First-principles data

Li2Nb4O11 (C2/c) by r2SCANh -> magnetic moment 0.00 μB/formula unit